DFT results

ZnWN₂ (space group P6₃mc) | r²SCAN | phonon contribution to the entropy (T = 50 K): 4.4 J/(mol K) | phonon contribution to the entropy (T = 100 K): 18.4 J/(mol K) | phonon contribution to the entropy (T = 200 K): 47.6 J/(mol K) | phonon contribution to the entropy (T = 298 K): 73.2 J/(mol K) | phonon contribution to the entropy (T = 600 K): 131.2 J/(mol K) | phonon contribution to the entropy (T = 1000 K): 179.2 J/(mol K)